DFT results

Ni2TaBO6 [Pnma], temperature: 300; Boltzmann equation in r²SCAN+U (remark: without scattering by spins); average κ_lat (r2SCAN+U, 300 K): 8.72 W/mK; lowest directional κL at 300 K (r2SCAN+U, phonon BTE): 7.87 W/mK; κL,max/κL,min at 300 K from the r²SCAN+U phonon BTE: 1.23